DFT results

rock-salt BaS (Fm-3m), -0.8% biaxial strain in the (110) plane by PBEsol -> density 4.457 g/cm³, mean distance to the nearest neighbour 3.145 Å, shortest distance from S to its first shell of neighbours 3.145 Å, longest distance from S to its first shell of neighbours 3.168 Å, strain normal to the (110) plane 0.609 %; vs experimental value: unstrained BaS (Fm-3m): density 4.25 g/cm³
hexagonal CaTaN<sub>2</sub> (No. 194) by r2SCAN -> density 8.64 g/cm³, cohesive energy 6.28 eV/atom, states at Fermi level 0.281 per eV per atom
orthorhombic TlVO<sub>2</sub>(SeO<sub>3</sub>) (No. 33) by r2SCAN -> density 5.61 g/cm³, cohesive energy 4.55 eV/atom; vs experimental value: density 5.616 g/cm³ (single crystal, calculated from X-ray cell, X-ray diffraction)
orthorhombic Cs2AgNbSe4 (Fddd) by r2SCAN+rVV10 -> density 4.75 g/cm³, energy above competing phases 13 meV/atom, cohesive energy 3.90 eV/atom
CuCoMnF6 (P1) by r2SCAN+U -> density 4.46 g/cm³, energy above competing phases 3 meV/atom
tetragonal Li3MnH5 (P4/mbm) by r2SCAN -> density 1.84 g/cm³, energy above competing phases 66 meV/atom, cohesive energy 2.44 eV/atom, states at Fermi level 0.16 per eV per atom
InBSbP (P3m1) by r2SCAN -> density 5.603 g/cm³, mean distance to the nearest neighbour 2.226 Å, lattice constant a 3.201 Å, lattice constant c 9.296 Å, mean distance from the Sb site to its first shell of neighbours 2.350 Å
monoclinic NO<sub>3</sub>Cl (No. 11) by r2SCAN+D4 -> density 1.93 g/cm³, energy above competing phases 70 meV/atom
orthorhombic CoNi<sub>5</sub>In<sub>2</sub> (No. 38) by r2SCAN -> density 9.43 g/cm³, energy above competing phases 112 meV/atom, cohesive energy 4.10 eV/atom, states at Fermi level 0.60 per eV per atom
orthorhombic Rb<sub>2</sub>Pt<sub>3</sub>S<sub>4</sub> (No. 69) by r2SCAN+rVV10 -> density 6.68 g/cm³, energy above competing phases 16 meV/atom, cohesive energy 4.42 eV/atom
orthorhombic Y<sub>6</sub>NiAl<sub>2</sub> (No. 71) by PBE -> density 4.50 g/cm³, energy above competing phases 8 meV/atom, cohesive energy 4.39 eV/atom, states at Fermi level 0.89 per eV per atom
orthorhombic Co(OH)<sub>2</sub> (No. 19) by r2SCAN -> density 2.95 g/cm³, energy above competing phases 55 meV/atom, cohesive energy 4.07 eV/atom; vs experimental value: Co(OH)2 (β, C6 type, P-3m1): density 3.81 g/cm³